Computed values

Formula	Symmetry	Method	Net magnetic moment [μB per atom]
LiIn2PuBr6	R-3	r2SCAN+rVV10	0.50